Calculated properties

Compound	Space group	Method	Result
rhombohedral Ca3Nb2O8	#166	DFT (r2SCAN)	unit cell volume (hexagonal axes, 39 atoms) 562.3 Å³
orthorhombic ThSn2	#63	DFT (r2SCAN)	unit cell volume (12 atoms) 343.0 Å³
beta-Ga2O3	#12	SevenNet-0 (machine-learned potential)	unit cell volume 219.2 Å³; number of formula units Z 4
monoclinic InV5O12	#15	r²SCAN+U	unit cell volume 895.7 Å³; number of formula units Z 4
hexagonal Mo4ZnGaC2	#187	SOGGA11	unit cell volume (8 atoms) 108.3 Å³
cubic MgHfRuPt	#216	DFT (r2SCAN)	unit cell volume 258.7 Å³; number of formula units Z 4
monoclinic SbTe2	#12	r²SCAN+D4	unit cell volume (12 atoms) 431.0 Å³
tetragonal Al2CO	#122	PET-OMat-S (machine-learned potential)	unit cell volume (16 atoms) 183.0 Å³